According to r²SCAN, trigonal RbMgScCl6 [P312] (remark: doubtful) has a reciprocal of the direction-averaged inverse hole effective mass of 3.084 m0.
At the HSE level, rhombohedral SrSnZr2O6 [R3] (at p = 8 GPa) (remark: doubtful) shows a reciprocal of the direction-averaged inverse hole effective mass of 2.768 m0.
According to MS2, wurtzite GaAs [P63mc] (biaxial ε_∥ = +1.5%, (11-20) plane) has a reciprocal of the direction-averaged inverse hole effective mass of 0.106 m0. Experiment gives unstrained GaAs (phase not stated) a hole mass of 0.082 m_e (4 K).
At the r²SCAN+D3(BJ) level, tetragonal VNbO5 [P4/nmm] (+0.75% [100] uniaxial strain) shows a reciprocal of the direction-averaged inverse hole effective mass of 2.248 m0, an energy difference ΔE with respect to the unstrained lattice of 0.313 meV atom⁻¹ and an applied uniaxial stress (σ > 0 for tension) of 1.002 GPa.